First-principles data

According to r2SCAN+rVV10, melt-quenched amorphous Al23Y13.6Sr6O50.5N6.9 (remark: a learned potential made the glass) has an electronic dielectric constant of 3.41 and a static dielectric constant of 13.0.
At the r2SCAN+rVV10 level, melt-quenched amorphous Te-Sb (37 at.% Sb, balance Te) (remark: a learned potential made the glass) shows an electronic dielectric constant of 20.5 and a static dielectric constant of 64.7.